Task: estimate the r²SCAN result for Li4GeS4 (P-1).
Answer: cell volume 344.2 Å³ and number of atoms in the cell 18

Q: What does EAM (force field) give for AuPb4 (Ccce)?
A: The volume of the unit cell (Z = 4) is 595.9 Å³.

Q: What does PET-OMAD-S (machine-learned potential) give for 3C-silicon carbide?
A: The unit cell volume (Z = 4) is 82.76 Å³.

Task: estimate the PBE+D3(BJ) result for monoclinic Al5Ga3P7Sb (Cm).
Answer: unit cell volume 687.4 Å³ and number of formula units Z 2

Task: estimate the LDA result for tetragonal Ga3IrRh2 (P4/mmm).
Answer: unit cell volume (Z = 1) 79.80 Å³

Task: estimate the GGA-PBEsol result for tetragonal BCu2InSe4 (I-4).
Answer: cell volume V (Z = 2) 322.1 Å³ and volume per atom 20.13 Å³

Task: estimate the rigid-ion Morse (force field) result for monoclinic MgO3Zn2 (C2).
Answer: volume of the conventional unit cell 283.4 Å³ and number of formula units Z 4

Task: estimate the LDA result for rhombohedral Cu2Sb3 (R-3c).
Answer: volume of the unit cell (hexagonal axes) 626.2 Å³ and number of formula units Z 6

Q: What does SevenNet-0 (machine-learned potential) give for rhombohedral FeMg2O6Pt (R-3)?
A: The volume of the unit cell (hexagonal axes) is 331.0 Å³ and the number of atoms in the cell is 30.

Task: estimate the SevenNet-0 (machine-learned potential) result for tetragonal Al2RuSc2Ti (I4mm) (remark: doubtful: it relaxed to a cell whose proportions differ from the given one's by over 8%).
Answer: volume of the conventional unit cell (Z = 4) 424.7 Å³

Task: estimate the GGA-PBEsol result for AgCuAl (C2/m).
Answer: unit-cell volume (12 atoms) 172.2 Å³

Q: What does GGA-PBEsol give for monoclinic Ge3Mg2 (C2/m)?
A: The volume of the conventional unit cell is 189.9 Å³ and the number of atoms in the cell is 10.

Task: estimate the GGA-PBEsol result for monoclinic BaN3W (C2/m).
Answer: conventional cell volume 331.3 Å³, number of atoms in the cell 20 and volume per atom 16.57 Å³

Task: estimate the r2SCAN+rVV10 result for K2Ag2GeSe4 (Fddd).
Answer: unit cell volume 1956 Å³ and number of formula units Z 8

Q: What does r2SCAN+rVV10 give for orthorhombic AuErSrTe3 (Cmcm)?
A: The volume of the unit cell (24 atoms) is 712.8 Å³.

Task: estimate the PET-OMat-S (machine-learned potential) result for tetragonal NiTi2Zn5 (I4/mmm).
Answer: volume of the conventional unit cell (16 atoms) 228.9 Å³

Q: What does GGA-PBEsol give for NbSiAs (P4/nmm)?
A: The cell volume is 95.13 Å³, the number of atoms in the cell is 6 and the volume per atom is 15.85 Å³.

Q: What does r²SCAN give for HfZr2VN4 (Pmmm)?
A: The unit-cell volume (Z = 1) is 91.42 Å³.

Task: estimate the PET-OMat-S (machine-learned potential) result for monoclinic Co10CrW (Cm).
Answer: volume of the unit cell (Z = 2) 267.6 Å³

Q: What does BLYP give for tetragonal BrCa3Cl2Sb (P4/mmm)?
A: The volume of the unit cell is 229.8 Å³ and the number of formula units Z is 1.

Q: What does r²SCAN give for Ba2TiTaO6 (Fm-3m)?
A: The conventional cell volume (40 atoms) is 532.9 Å³ and the volume per atom is 13.32 Å³.

Task: estimate the r²SCAN result for Ti3MoRu2 (Cmmm).
Answer: unit cell volume (Z = 2) 177.5 Å³

Q: What does GGA-PBE give for rhombohedral C2TiV (R-3m)?
A: The cell volume V (hexagonal axes) is 114.4 Å³ and the number of formula units Z is 3.

Task: estimate the WC result for trigonal CoO2S2Sr2Zn (P3m1).
Answer: cell volume 146.2 Å³ and number of atoms in the cell 8